Computed values

* LiAg3Ge2O6 [P2_1, monoclinic]: HSE06 highest Γ-point phonon frequency of the simulation cell 832.9 cm⁻¹
* InBr2Cl [C2, monoclinic]: optB88-vdW highest Γ-point phonon frequency of the simulation cell 249.9 cm⁻¹, InCl3–InBr3 mixing energy (C2/m endmembers as reference) 2.590 meV atom⁻¹
* Ca4Pb6As6O24BrCl [P-3, trigonal]: r2SCAN highest Γ-point phonon frequency of the simulation cell 891.4 cm⁻¹, Ca2Pb3As3O12Cl–Ca2Pb3As3O12Br mixing energy (P63/m endmembers as reference) -0.199 meV atom⁻¹